First-principles data

We ran r2SCANh on ZnTe and found that its volume of the unit cell is 228.6 Å³, its number of atoms in the cell is 8 and its volume per atom is 28.58 Å³. When LiCdSb (F-43m) is calculated with DFT-r2SCAN, the volume of the unit cell (Z = 4) is 264.2 Å³.